DFT results

| Compound | Symmetry | Case | Method | Result |
|---|---|---|---|---|
| Bi$_{2}$In$_{4}$S$_{9}$ | P2$_{1}$/m | - | r2SCAN+rVV10 | S$_{vib}$ at 50 K 80 J/(mol K); S$_{vib}$ at 100 K 194 J/(mol K); S$_{vib}$ at 200 K 384 J/(mol K); S$_{vib}$ at 298 K 516 J/(mol K); S$_{vib}$ at 600 K 766 J/(mol K); S$_{vib}$ at 1000 K 956 J/(mol K) |
| Co$_{2}$BiO$_{6}$ | P-31m | (11-20) surface plane, 4.9 Å thick film | PBEsol+DMFT | Sommerfeld constant 76.509 mJ/(mol K²) |
| Te$_{2}$S | Pmc2$_{1}$ | - | PET-MAD, harmonic, on a structure that the potential relaxed and DFT didn't | MLIP ratio of the top to the bottom of the first phonon gap (1 if gapless) 1.23; ZPE (MLIP) 22.8 meV atom⁻¹; vibrational entropy at 298 K from a machine-learning potential 129.3 J/(mol K) |
| TaCo$_{6}$Zn$_{5}$ | Cmmm | - | r²SCAN | hull distance 101 meV atom⁻¹; E$_{coh}$ 3.65 eV atom⁻¹; DOS at the Fermi level 0.46 per eV per atom; unenhanced Sommerfeld coefficient γ 13.1 mJ/(mol K²); theoretical density 9.78 g/cm^3; formation energy E$_{f}$ calculated with spin–orbit coupling (SOC) -0.011 eV atom⁻¹ |